compound	space group	case	functional	remark	result
Tb(0001) [P6₃/mmc] deposited on RbCaF₃(100) [Pm3̄m]	-	-	r²SCAN+rVV10	this method failed a lab check: work of separation	work per unit area to separate the interface into two free surfaces 0.765 J/m^2
A-site-ordered spinel CuInCr₄Se₈	-	-	r²SCAN	-	rate of change of the band gap with pressure -14.4 meV/GPa; calculated band-gap deformation potential dE_g/d ln V 1.09 eV; calculated a_V (lowest direct gap) 1.10 eV; d(log moment)/d(log volume) 0.51; inverse volume compressibility 75.5 GPa
Ba₂CaSeO₆	Fm3̄m	hole transport	r²SCAN + SOC	-	peak thermoelectric power factor per relaxation time at 300 K 34 ×10¹⁰ W/(m K² s); peak thermoelectric power factor per relaxation time at 600 K 53 ×10¹⁰ W/(m K² s); peak thermoelectric power factor per relaxation time at 900 K 59 ×10¹⁰ W/(m K² s)
mercury telluride (HgTe)	P3₂21	interchange of one Hg atom and one Te atom, charge: 0	r²SCAN+rVV10	-	close anti-site pair energy 2.04 eV